Simulation summary

Sr₂CuZrSe₅ (Cmc2₁) by r²SCAN+rVV10 → energy above the convex hull 34 meV per atom, cohesion energy 4.65 eV per atom, total DOS at the Fermi energy 0.38 per eV per atom, band-structure Sommerfeld coefficient γ_band 8.01 mJ/(mol K²), density 5.41 g/cm³
Ni₃PtSi₄ (P2₁/m) by r2SCAN → energy above the convex hull 6 meV per atom, cohesion energy 5.32 eV per atom, total DOS at the Fermi energy 0.27 per eV per atom, band-structure Sommerfeld coefficient γ_band 5.12 mJ/(mol K²), density 7.89 g/cm³, E_form (SOC) -0.522 eV per atom
Ca₂MgNSb (P4/mmm) by r2SCAN → entropy at 298.15 K 142.90 J/(mol K)
B2 cobalt aluminide (CoAl) (Pm3̄m) by PBEsol+DMFT → Sommerfeld coefficient γ 2.090 mJ/(mol K²)
CoIr₂ (P6̄2m) by r2SCAN → energy above the convex hull 86 meV per atom, cohesion energy 6.24 eV per atom, total DOS at the Fermi energy 0.98 per eV per atom, band-structure Sommerfeld coefficient γ_band 6.96 mJ/(mol K²), density 18.64 g/cm³, E_form (SOC) 0.076 eV per atom
La2MgAu4Ga3 (P-4m2) by r2SCAN → energy above the convex hull 35 meV per atom, cohesion energy 3.92 eV per atom, total DOS at the Fermi energy 0.57 per eV per atom, band-structure Sommerfeld coefficient γ_band 13.4 mJ/(mol K²), density 10.12 g/cm³, E_form (SOC) -0.768 eV per atom
thorium nitride fluoride (ThNF) (R3̄m) by r²SCAN, quasi-harmonic to first order, at constant pressure, with the electrons' part, if any → r2SCAN isobaric heat capacity at 300 K 63.9 J/(mol K)
MgScAlO₄ (R3m) by a learned potential, quasi-harmonic to first order, at constant pressure, without any electrons' part, on a structure that the potential relaxed and DFT didn't → constant-pressure heat capacity at 300 K from a machine-learning potential 122.5 J/(mol K)
EuRhTeO₆ (P3̄1c) by r2SCAN → energy above the convex hull 0.0 meV per atom, cohesion energy 4.73 eV per atom, total DOS at the Fermi energy 0.35 per eV per atom, band-structure Sommerfeld coefficient γ_band 7.38 mJ/(mol K²), density 6.71 g/cm³, E_form (SOC) -1.734 eV per atom
CeMgTl (P6̄2m) by r2SCAN → energy above the convex hull 0.0 meV per atom, cohesion energy 3.00 eV per atom, total DOS at the Fermi energy 0.06 per eV per atom, band-structure Sommerfeld coefficient γ_band 0.45 mJ/(mol K²), density 7.32 g/cm³, E_form (SOC) -0.452 eV per atom
BaPb₃ (R3̄m) by r2SCAN → energy above the convex hull 7 meV per atom, cohesion energy 3.12 eV per atom, total DOS at the Fermi energy 0.49 per eV per atom, band-structure Sommerfeld coefficient γ_band 4.64 mJ/(mol K²), density 9.20 g/cm³, E_form (SOC) -0.539 eV per atom [experiment: density 9.62 g/cm³ (Mg3In type, single crystal, X-ray density, single-crystal X-ray diffraction), formation enthalpy -42 kcal/mol (298 K)]
Sc₂TiCo₅Si₂ (P4/mbm) by r2SCAN → energy above the convex hull 98 meV per atom, cohesion energy 5.07 eV per atom, total DOS at the Fermi energy 0.21 per eV per atom, band-structure Sommerfeld coefficient γ_band 4.9 mJ/(mol K²), density 6.06 g/cm³
Sc₅Hf₂Zr₄ (C2/m) by r2SCAN → energy above the convex hull 76 meV per atom, cohesion energy 5.00 eV per atom, total DOS at the Fermi energy 1.22 per eV per atom, band-structure Sommerfeld coefficient γ_band 31.6 mJ/(mol K²), density 6.10 g/cm³, E_form (SOC) 0.058 eV per atom
Sc₂ZrGa₆ (P6/mmm) by r2SCAN → energy above the convex hull 41 meV per atom, cohesion energy 4.01 eV per atom, total DOS at the Fermi energy 0.31 per eV per atom, band-structure Sommerfeld coefficient γ_band 6.48 mJ/(mol K²), density 6.33 g/cm³
CaMg₁₂Zn₅ (Immm) by r2SCAN → energy above the convex hull 78 meV per atom, cohesion energy 1.69 eV per atom, total DOS at the Fermi energy 0.39 per eV per atom, band-structure Sommerfeld coefficient γ_band 16.7 mJ/(mol K²), density 2.86 g/cm³
SrGaAl (P4/nmm) by r2SCAN → energy above the convex hull 0.0 meV per atom, cohesion energy 3.20 eV per atom, total DOS at the Fermi energy 0.19 per eV per atom, band-structure Sommerfeld coefficient γ_band 1.35 mJ/(mol K²), density 4.11 g/cm³
PtIrS4 (C2/m) by r²SCAN+rVV10 → energy above the convex hull 64 meV per atom, cohesion energy 4.76 eV per atom, total DOS at the Fermi energy 0.35 per eV per atom, band-structure Sommerfeld coefficient γ_band 4.92 mJ/(mol K²), density 8.19 g/cm³, E_form (SOC) -0.427 eV per atom
Y5Mo2O12 (C2/m) by r²SCAN, quasi-harmonic to first order, at constant pressure, with the electrons' part, if any → r2SCAN isobaric heat capacity at 300 K 376 J/(mol K)
CsK₂Te₂ (P2₁/m) by r²SCAN+rVV10 → energy above the convex hull 79 meV per atom, cohesion energy 2.62 eV per atom, total DOS at the Fermi energy 0.05 per eV per atom, band-structure Sommerfeld coefficient γ_band 0.60 mJ/(mol K²), density 3.37 g/cm³, E_form (SOC) -1.092 eV per atom
Pt₂CoGa (I4/mmm) by r2SCAN → energy above the convex hull 2 meV per atom, cohesion energy 5.18 eV per atom, total DOS at the Fermi energy 0.25 per eV per atom, band-structure Sommerfeld coefficient γ_band 2.32 mJ/(mol K²), density 15.44 g/cm³, E_form (SOC) -0.418 eV per atom
Sr₂IrPt₃Sn₄ (P4̄m2) by r2SCAN → energy above the convex hull 18 meV per atom, cohesion energy 4.84 eV per atom, total DOS at the Fermi energy 0.50 per eV per atom, band-structure Sommerfeld coefficient γ_band 11.8 mJ/(mol K²), density 10.4 g/cm³, E_form (SOC) -0.735 eV per atom
TiWGe (P-62m) by PBEsol+DMFT → Sommerfeld coefficient γ 6.279 mJ/(mol K²)
YAgP₂Se₆ (P3̄1c) by r²SCAN+rVV10 → Cv (T = 50 K) 100 J/(mol K), Cv (T = 100 K) 162 J/(mol K), Cv (T = 200 K) 211 J/(mol K), Cv (T = 298 K) 229 J/(mol K), Cv (T = 600 K) 244 J/(mol K), Cv (T = 1000 K) 247 J/(mol K)
YSc2MgZn4 (R-3m) by r2SCAN → energy above the convex hull 64 meV per atom, cohesion energy 2.79 eV per atom, total DOS at the Fermi energy 0.65 per eV per atom, band-structure Sommerfeld coefficient γ_band 12.32 mJ/(mol K²), density 5.01 g/cm³
TiNiSb (P4/nmm) by PBEsol+DMFT → Sommerfeld coefficient γ 5.262 mJ/(mol K²)
YRuGa5 (P4/mmm) by r2SCAN → energy above the convex hull 41 meV per atom, cohesion energy 4.03 eV per atom, total DOS at the Fermi energy 0.31 per eV per atom, band-structure Sommerfeld coefficient γ_band 5.11 mJ/(mol K²), density 7.09 g/cm³
SrCaPb (Pnma) by r2SCAN → Cv (T = 50 K) 40.8 J/(mol K), Cv (T = 100 K) 61.5 J/(mol K), Cv (T = 200 K) 71.1 J/(mol K), Cv (T = 298 K) 72.9 J/(mol K), Cv (T = 600 K) 74.4 J/(mol K), Cv (T = 1000 K) 74.7 J/(mol K)
La₄Ga₃Ge (Pmm2) by r2SCAN → energy above the convex hull 15 meV per atom, cohesion energy 4.29 eV per atom, total DOS at the Fermi energy 0.62 per eV per atom, band-structure Sommerfeld coefficient γ_band 11.60 mJ/(mol K²), density 6.24 g/cm³
Fe₁₀ZnAl₅ (I422) by r2SCAN → energy above the convex hull 148 meV per atom, cohesion energy 4.20 eV per atom, total DOS at the Fermi energy 0.33 per eV per atom, band-structure Sommerfeld coefficient γ_band 12.3 mJ/(mol K²), density 6.22 g/cm³
La₄AsPS₂ (P2/m) by r²SCAN+rVV10 → energy above the convex hull 3 meV per atom, cohesion energy 5.90 eV per atom, total DOS at the Fermi energy 0.36 per eV per atom, band-structure Sommerfeld coefficient γ_band 6.72 mJ/(mol K²), density 5.60 g/cm³
CaRhGa₆ (P4/mmm) by r2SCAN → energy above the convex hull 13 meV per atom, cohesion energy 3.54 eV per atom, total DOS at the Fermi energy 0.29 per eV per atom, band-structure Sommerfeld coefficient γ_band 5.52 mJ/(mol K²), density 6.31 g/cm³
Cr₂VTe₄ (Cm) by r2SCAN → energy above the convex hull 21 meV per atom, cohesion energy 3.45 eV per atom, total DOS at the Fermi energy 0.39 per eV per atom, band-structure Sommerfeld coefficient γ_band 6.44 mJ/(mol K²), density 6.34 g/cm³, E_form (SOC) -0.487 eV per atom